Calculations on TiV₅Mo₂ [I4/mmm] with TM yield a density of states within about 0.4 eV of the Fermi energy of 1.441 states/eV per atom.
With r2SCAN meta-GGA, we obtain for Ti₆Sn₂N [P-3m1] a Ti-site μ_spin magnitude (incl. SOC) of 0.23 μ_B.